Simulation summary

Crystal & Symmetry & Case & Theory & Remark & Result \\
\hline
C$_{28}$H$_{28}$CdCl$_{2}$N$_{8}$ & P$\bar{1}$ & - & r2SCAN+rVV10 & - & 4d-projected electron count per Cd site in the occupied bands 10; centre of gravity of the occupied Cd 4d states with respect to the top of the valence band -5.95 eV; 2p-projected electron count per C site in the occupied bands 2.8; centre of gravity of the occupied C 2p states with respect to the top of the valence band -4.67 eV; 2p-projected electron count per N site in the occupied bands 3.4; centre of gravity of the occupied N 2p states with respect to the top of the valence band -4.48 eV \\
AuAsO$_{4}$ & I$\bar{4}$ & - & optB88-vdW & - & electron effective mass m* 2.25 m_0 \\
Si$_{2}$CN$_{4}$ & Aea2 & Li interstitial (Li$_{\mathrm{i}}$), in equilibrium with the phases into which the crystal would decompose & r2SCAN with HSE06 band edges & further charges may be stable & midgap formation energy 1.01 eV \\
LiMgWF6 & P-31c & - & r2SCAN+U & - & W-projected spin moment magnitude from a calculation with spin-orbit coupling 1.49 μB \\
BiCe3Rb4S8 & R-3m & - & r2SCAN+rVV10 & - & opposite-spin valence band edge below the VBM 0.03 eV; opposite-spin conduction band edge above the CBM 0.07 eV \\
HgBa$_{2}$S$_{5}$ & Pnma & - & DFT-r2SCAN & - & heat of formation -1.34 eV atom⁻¹ \\
CdMg$_{3}$Te$_{4}$ & P$\bar{4}$m2 & - & r2SCAN+rVV10 & - & cadmium electric field gradient (V$_{zz}$) -0.67 ×10²¹ V/m²; (V$_{xx}$ − V$_{yy}$)/V$_{zz}$ at the Cd site 0.00 \\
Cd3Hg3S2Se4 & P3m1 & - & DFT-r2SCAN & - & heat of formation -0.48 eV atom⁻¹ \\
PdEuKO$_{3}$ & C2/m & - & r2SCAN shifted to the HSE06 gap & - & refractive index approximately perpendicular to (001) at a wavelength of 589 nm 2.23; RI at 589 nm (vibration direction 6° from a) 2.99; index of refraction for b-polarized light (589 nm) 3.10 \\
In3Ga5As7Sb & Pm & - & DFT-PBEsol & - & atomic volume 25.5 A^3/atom \\
La2Au4GaSn3 & P-4m2 & - & DFT-r2SCAN & - & L* value 79; a* coordinate in CIELAB color space 1; colour coordinate b* 2; metric chroma C*$_{ab}$ 2 \\
BiSnCu & F$\bar{4}$3m & - & DFT-r2SCAN & - & atomic volume 24.3 A^3/atom \\
Mo$_{3}$CaBa$_{4}$O$_{12}$ & Immm & - & r2SCAN+U & - & energy above the hull (EAH) 18 meV/atom; mass per unit volume 6.26 g/cm³ \\
Sn$_{3}$Co$_{6}$NbZr$_{2}$ & Immm & - & DFT-r2SCAN & - & lowest zone-center optical phonon frequency (negative if imaginary) 108.8 cm-1 \\
CaBaGe & Pnma & holes & r2SCAN + spin-orbit coupling & The undoped crystal's own electrons and holes change the coefficient by 10 μV/K or more up to 10¹⁹ per cm³ at 600 K and up to 10²⁰ at 900 K, and the second set's often at heavier doping and lower temperature too. Those values, of which some even have their sign reversed, hang on the gap, and on giving electrons and holes the same relaxation time. r2SCAN usually makes a gap too narrow. HSE06 gives these bands a gap of 0.68 eV & S at carrier concentration 1e+18 cm⁻³ and T = 900 K -170 μV/K; S at carrier concentration 1e+20 cm⁻³ and T = 900 K 308 μV/K; S at carrier concentration 1e+21 cm⁻³ and T = 900 K 153 μV/K \\
CaLiGe & P63/mmc & - & DFT (LDA) & - & atomic volume 20.2 A^3/atom \\